Computed values

1. Sc4SnCN2 [P3m1]: r2SCAN unit-cell volume (Z = 1) 118.0 Å³
2. MgTi4Co5 [P4/mmm]: LDA unit-cell volume (10 atoms) 123.8 Å³
3. ordered Hg0.75Zn0.25Te [Pm]: Stillinger-Weber (force field) unit-cell volume (8 atoms) 258.2 Å³, volume per atom 32.28 Å³
4. LaAu2ZnGa2 [P-3m1]: r2SCAN+SOC unit-cell volume (Z = 1) 119.6 Å³
5. SnSi8C [R3m]: HSE06 unit-cell volume (hexagonal axes) 580.3 Å³, number of formula units Z 3, volume per atom 19.34 Å³
6. Ge2SiC [R3m]: r2SCAN+SOC unit-cell volume (hexagonal axes) 387.9 Å³, number of formula units Z 6, volume per atom 16.16 Å³
7. AgNiFeF6 [P4/nmm]: r2SCAN+U unit-cell volume (18 atoms) 241.9 Å³
8. Ag2Se [Pn-3m]: CHGNet 0.3.0 (machine-learned potential) unit-cell volume 189.4 Å³, number of formula units Z 2
9. Ba3AlO [Pm-3m]: MACE-MPA-0 (machine-learned potential) unit-cell volume 165.0 Å³, number of formula units Z 1
10. Ba3BeON2 [P4/mmm]: r2SCAN unit-cell volume 144.8 Å³, number of atoms in the cell 7, volume per atom 20.68 Å³
11. CuMg4As3 [P-6m2]: PBE unit-cell volume (Z = 1) 175.3 Å³
12. YInMn2O7 [Imma]: PBEsol unit-cell volume (44 atoms) 467.8 Å³
13. In4GaP4Sb [R3m]: SevenNet-l3i5 (machine-learned potential) unit-cell volume (hexagonal axes) 814.0 Å³, number of formula units Z 3
14. Ta2HfC3 [Immm]: rev-vdW-DF2 unit-cell volume 137.9 Å³, number of atoms in the cell 12
15. Ta5Nb3C4 [P2_1/m]: r2SCAN unit-cell volume 333.4 Å³, number of formula units Z 2, volume per atom 13.89 Å³
16. Hf2MoPd [P4/mmm]: revTPSS unit-cell volume 70.64 Å³, number of atoms in the cell 4